Simulation summary

We ran r²SCAN+rVV10 with HSE06 band edges on monolayer MoSi2N4 on Pt(111) (remark: this method failed a lab check: a barrier's change between two contacts, against spectra) and found that its electron Schottky barrier is 1.41 eV and its hole Schottky barrier is 0.963 eV.

We ran HSE06 on hexagonal Sc₂PBi [P6₃/mmc] and found that its lowest zone-center optical phonon frequency (negative if imaginary) is 60.24 cm⁻¹.

When Cs3Ca2CdCl9 [P-3m1] is calculated with HSE06, the theoretical VBM–CBM gap is 5.93 eV.

When Ti3Se4 [P63/m] is calculated with r2SCAN, the heat of formation is -1.37 eV atom⁻¹.

We ran HSE06 on rhombohedral CaZrN₂ [R3̄m] and found that its volume per atom is 13.2 Å^3/atom.

We ran r2SCAN on I in W at 700 K and found that its free energy of grain boundary segregation is -2.360 eV, its E_seg,min is -3.271 eV and its excess volume per solute atom is 4.646 Å3.

When tetragonal VCuPd₂ [P4/mmm] is calculated with LDA, the electronic DOS in a window of about ±0.4 eV centered on the Fermi energy is 0.832 states/eV per atom.

When amorphous Ge27Se50S23 is calculated with r²SCAN+rVV10 (remark: a learned potential made the glass; this method failed its lab check; its conductivities tend to be low), the harmonic (Allen-Feldman) thermal conductivity at 100 K is 0.125 W/mK, the harmonic (Allen-Feldman) thermal conductivity at 150 K is 0.134 W/mK, the harmonic (Allen-Feldman) thermal conductivity at 200 K is 0.138 W/mK, the harmonic (Allen-Feldman) thermal conductivity at 250 K is 0.141 W/mK, the harmonic (Allen-Feldman) thermal conductivity at 400 K is 0.144 W/mK and the harmonic (Allen-Feldman) thermal conductivity at 500 K is 0.144 W/mK.